Calculated properties

Nb2Ir2InBi in I-42d / r2SCAN shifted to the HSE06 gap+SOC / refractive index at long wavelengths: 4.39 / electronic permittivity: 19.3 / refractive index at 589 nm: 6.26 / birefringence at long wavelengths: 0.003 / birefringence at 589 nm: 0.097 / onset of direct absorption at 1 per μm: 1.49 eV